Y12Zn6Sn (space group Im-3)
functional: DFT (r2SCAN)
N(E_F) including spin-orbit coupling: 0.58 per eV per atom